Computed values

r2SCAN meta-GGA gives Al2Co4Nb3Ni2Ti [Cm, No. 8] a conventional cell volume (Z = 2) of 313.7 Å³ and a volume per atom of 13.07 Å³.
r2SCAN meta-GGA predicts that LiLa2RuO6 [P21/c] has a conventional cell volume (20 atoms) of 245.3 Å³ and a volume per atom of 12.27 Å³.
MACE-MPA-0 (machine-learned potential) predicts that ErV2Ga4 [I4/mmm] has a conventional cell volume of 225.4 Å³ and a number of formula units Z of 2.
CHGNet 0.3.0 (machine-learned potential) predicts that B4Cr4FeMn [P4/m, No. 83] has a conventional cell volume of 88.15 Å³ and a number of formula units Z of 1.
r2SCAN meta-GGA predicts that BaV3Rh5 [P-1] has a conventional cell volume (Z = 4) of 639.4 Å³.
DFT-LDA predicts that rubidium tetrachlorocuprate [Cmce, No. 64] has a conventional cell volume (28 atoms) of 690.8 Å³.
GGA-PBEsol gives Ge2IrLa3Sn3 [P-62m, No. 189] a conventional cell volume of 218.3 Å³ and a number of formula units Z of 1.
GGA-PBEsol predicts that CdLaNi [P-62m, No. 189] has a conventional cell volume (Z = 3) of 190.8 Å³ and a volume per atom of 21.20 Å³.
r2SCAN+U gives Ag4O11U3 [P4/mmm, No. 123] a conventional cell volume of 302.4 Å³, a number of atoms in the cell of 18 and a volume per atom of 16.80 Å³.
r2SCAN meta-GGA gives Na3AgAl2B2S8 [C2] a conventional cell volume of 612.7 Å³, a number of formula units Z of 2 and a volume per atom of 19.15 Å³.
r2SCAN meta-GGA predicts that Sr2Pd3Ga4Sn [P-4m2] has a conventional cell volume (10 atoms) of 208.5 Å³.
MACE-MPA-0 (machine-learned potential) gives MoIr4Al5 [P4/mmm] a conventional cell volume of 137.6 Å³ and a number of atoms in the cell of 10.